r2SCAN gives SrCaAg (space group Pnma) a Ca quadrupolar coupling constant C_Q (absolute value) of 0.751 MHz, a highest Ca NQR frequency of 0.158 MHz, a principal component of the electric field gradient at the silver site of -2.45 ×10²¹ V/m² and an EFG asymmetry parameter η at the Ag site of 0.71.
r2SCAN predicts that Ba3ScAl2O8 (space group C2/m) has an Al quadrupolar coupling constant C_Q (absolute value) of 2.05 MHz and a highest Al NQR frequency of 0.612 MHz.
r2SCAN predicts that Cu2Pd9V (space group P4/mmm, tetragonal) has a Cu quadrupolar coupling constant C_Q (absolute value) of 1.44 MHz and a highest Cu NQR frequency of 0.719 MHz.
r2SCAN gives Mg2CuGa (space group P21/m) a Ga quadrupolar coupling constant C_Q (absolute value) of 22.4 MHz and a highest Ga NQR frequency of 12.7 MHz.
r2SCAN gives Ni3LaB (space group Imma, orthorhombic) a B quadrupolar coupling constant C_Q (absolute value) of 0.644 MHz and a highest B NQR frequency of 0.330 MHz.
r2SCAN predicts that AuNiTa (space group Imm2, orthorhombic) has a Ni quadrupolar coupling constant C_Q (absolute value) of 7.18 MHz and a highest Ni NQR frequency of 4.04 MHz.
r2SCAN+U predicts that CrMnLaSr3O8 (space group Amm2, orthorhombic) has a Mn quadrupolar coupling constant C_Q (absolute value) of 5.56 MHz, a highest Mn NQR frequency of 1.62 MHz, a principal component of the electric field gradient at the chromium site of 0.31 ×10²¹ V/m², an EFG asymmetry parameter η at the Cr site of 0.78, a Cr quadrupolar coupling constant C_Q (absolute value) of 1.11 MHz and a highest Cr NQR frequency of 0.607 MHz.
r2SCAN+rVV10 predicts that CeNa2Cs2S4 (space group C2/m, monoclinic) has a Na quadrupolar coupling constant C_Q (absolute value) of 1.33 MHz, a highest Na NQR frequency of 0.670 MHz, a principal component of the electric field gradient at the cerium site of 11.3 ×10²¹ V/m² and an EFG asymmetry parameter η at the Ce site of 0.09.
r2SCAN+rVV10 predicts that C6H6CaCl2N2O (space group Pc, monoclinic) has an O quadrupolar coupling constant C_Q (absolute value) of 8.57 MHz and a highest O NQR frequency of 2.44 MHz.
r2SCAN gives In3FeY3Ge2 (space group P-62m, hexagonal) an In quadrupolar coupling constant C_Q (absolute value) of 254 MHz, a highest In NQR frequency of 42.3 MHz, a principal component of the electric field gradient at the germanium site of -8.48 ×10²¹ V/m², an EFG asymmetry parameter η at the Ge site of 0.00, a Ge quadrupolar coupling constant C_Q (absolute value) of 40.2 MHz and a highest Ge NQR frequency of 6.70 MHz.
r2SCAN predicts that NiCoTi2 (space group Amm2, orthorhombic) has a Ni quadrupolar coupling constant C_Q (absolute value) of 11.0 MHz and a highest Ni NQR frequency of 5.51 MHz.
r2SCAN gives Hf2ZrNiPd3As4 (space group Pm) a Ni quadrupolar coupling constant C_Q (absolute value) of 4.06 MHz and a highest Ni NQR frequency of 2.08 MHz.